First-principles data

ordered PtTe₀.₅Se₁.₅ (space group C2/m), conduction-band electrons by HSE06+SOC => S (300 K, doping 1e+18 cm⁻³) -482 uV/K, S (300 K, doping 1e+19 cm⁻³) -299 uV/K, S (300 K, doping 1e+20 cm⁻³) -123 uV/K, S (300 K, doping 1e+21 cm⁻³) -49 uV/K
γ-SnF₂ (space group P4₁2₁2), conduction-band electrons by HSE06+SOC => S (300 K, doping 1e+18 cm⁻³) -536 uV/K, S (300 K, doping 1e+19 cm⁻³) -339 uV/K, S (300 K, doping 1e+20 cm⁻³) -157 uV/K, S (300 K, doping 1e+21 cm⁻³) -57 uV/K
TaB (space group Cmcm), holes by r2SCAN+SOC (remark: The undoped crystal's own electrons and holes change the coefficient by 10 μV/K or more up to 10²¹ per cm³ at 300 K, up to 10²¹ at 600 K and up to 10²¹ at 900 K, and the second set's often at heavier doping and lower temperature too. Those values, of which some even have their sign reversed, hang on the overlap, and on giving electrons and holes the same relaxation time. r2SCAN can close a real gap. HSE06 gives these bands no gap) => S (300 K, doping 1e+18 cm⁻³) -13 uV/K, S (300 K, doping 1e+19 cm⁻³) -13 uV/K, S (300 K, doping 1e+20 cm⁻³) -13 uV/K, S (300 K, doping 1e+21 cm⁻³) -15 uV/K
MgScRhO4 (space group Imma), electrons by HSE06+SOC => S (300 K, doping 1e+18 cm⁻³) -437 uV/K, S (300 K, doping 1e+19 cm⁻³) -244 uV/K, S (300 K, doping 1e+20 cm⁻³) -91 uV/K, S (300 K, doping 1e+21 cm⁻³) -60 uV/K
Na2Ga2GeS6 (space group Fdd2), holes by HSE06+SOC => S (300 K, doping 1e+18 cm⁻³) 541 uV/K, S (300 K, doping 1e+19 cm⁻³) 346 uV/K, S (300 K, doping 1e+20 cm⁻³) 180 uV/K, S (300 K, doping 1e+21 cm⁻³) 93 uV/K
La₂MoO₆ (space group I4₁/acd), holes by HSE06+SOC => S (300 K, doping 1e+18 cm⁻³) 751 uV/K, S (300 K, doping 1e+19 cm⁻³) 553 uV/K, S (300 K, doping 1e+20 cm⁻³) 355 uV/K, S (300 K, doping 1e+21 cm⁻³) 162 uV/K
CaAl12Si4O27 (space group P-3), electrons by r2SCAN+SOC => S (300 K, doping 1e+18 cm⁻³) -396 uV/K, S (300 K, doping 1e+19 cm⁻³) -204 uV/K, S (300 K, doping 1e+20 cm⁻³) -59 uV/K
Al2Se5 (space group C2/m), electrons by HSE06+SOC => S (300 K, doping 1e+18 cm⁻³) -449 uV/K, S (300 K, doping 1e+19 cm⁻³) -259 uV/K, S (300 K, doping 1e+20 cm⁻³) -116 uV/K, S (300 K, doping 1e+21 cm⁻³) -17 uV/K
SrHfSi₃O₉ (space group P6̄c2), conduction-band electrons by HSE06+SOC => S (300 K, doping 1e+18 cm⁻³) -406 uV/K, S (300 K, doping 1e+19 cm⁻³) -214 uV/K, S (300 K, doping 1e+20 cm⁻³) -67 uV/K
lizardite (Mg₃Si₂O₅(OH)₄) (space group P31m), conduction-band electrons by HSE06+SOC => S (300 K, doping 1e+18 cm⁻³) -406 uV/K, S (300 K, doping 1e+19 cm⁻³) -215 uV/K, S (300 K, doping 1e+20 cm⁻³) -69 uV/K
K₂TeCl₆ (space group P2₁/c), conduction-band electrons by r2SCAN+SOC => S (300 K, doping 1e+18 cm⁻³) -564 uV/K, S (300 K, doping 1e+19 cm⁻³) -369 uV/K, S (300 K, doping 1e+20 cm⁻³) -196 uV/K, S (300 K, doping 1e+21 cm⁻³) -66 uV/K
Sr₂InTaO₆ (space group Fm3̄m), conduction-band electrons by r2SCAN+SOC => S (300 K, doping 1e+18 cm⁻³) -701 uV/K, S (300 K, doping 1e+19 cm⁻³) -503 uV/K, S (300 K, doping 1e+20 cm⁻³) -310 uV/K, S (300 K, doping 1e+21 cm⁻³) -149 uV/K
Ba3B2N4 (space group P212121), holes by r2SCAN+SOC (remark: The holes are so heavy that they may hop rather than move in bands, which the calculation assumes) => S (300 K, doping 1e+18 cm⁻³) 753 uV/K, S (300 K, doping 1e+19 cm⁻³) 555 uV/K, S (300 K, doping 1e+20 cm⁻³) 357 uV/K, S (300 K, doping 1e+21 cm⁻³) 160 uV/K
CaTe2 (space group I4/mcm), holes by r2SCAN+SOC (remark: The undoped crystal's own electrons and holes change the coefficient by 10 μV/K or more up to 10¹⁸ per cm³ at 300 K, up to 10¹⁹ at 600 K and up to 10²⁰ at 900 K, and the second set's often at heavier doping and lower temperature too. Those values, of which some even have their sign reversed, hang on the gap, and on giving electrons and holes the same relaxation time. r2SCAN usually makes a gap too narrow. HSE06 gives these bands a gap of 0.58 eV) => S (300 K, doping 1e+18 cm⁻³) 360 uV/K, S (300 K, doping 1e+19 cm⁻³) 192 uV/K, S (300 K, doping 1e+20 cm⁻³) 59 uV/K
Sr₂SnF₈ (space group C2/m), holes by r2SCAN+SOC => S (300 K, doping 1e+18 cm⁻³) 732 uV/K, S (300 K, doping 1e+19 cm⁻³) 534 uV/K, S (300 K, doping 1e+20 cm⁻³) 334 uV/K, S (300 K, doping 1e+21 cm⁻³) 122 uV/K
PbAs₂O₆ (space group P3̄1m), holes by r2SCAN+SOC => S (300 K, doping 1e+18 cm⁻³) 503 uV/K, S (300 K, doping 1e+19 cm⁻³) 307 uV/K, S (300 K, doping 1e+20 cm⁻³) 132 uV/K, S (300 K, doping 1e+21 cm⁻³) 43 uV/K